HSE06 gives ZnHg3Te4 (Amm2) a volume of the unit cell (16 atoms) of 536.7 Å³ and a volume per atom of 33.54 Å³. PBEsol gives ScMgPt2Al (I-4m2) a conventional cell volume (Z = 2) of 176.0 Å³ and a volume per atom of 17.60 Å³. r2SCAN gives CsRa2BiO5 (Immm) a unit cell volume (18 atoms) of 368.8 Å³. PBEsol gives Ge2STe (Pmc2_1) a unit cell volume of 185.9 Å³ and a number of formula units Z of 2. PBE+D3(BJ) gives MgSn5O6 (Cm) a unit cell volume (Z = 2) of 413.9 Å³ and a volume per atom of 17.25 Å³. r2SCAN predicts that nickel monoaluminide (P-6m2) has a volume of the unit cell of 24.43 Å³ and a number of formula units Z of 1. r2SCAN gives Ni3In4Sn (P4mm) a unit cell volume of 145.3 Å³ and a number of atoms in the cell of 8. PET-OMAD-S (machine-learned potential) predicts that Ga2SeI4 (I4/mmm) has a unit cell volume (14 atoms) of 476.9 Å³.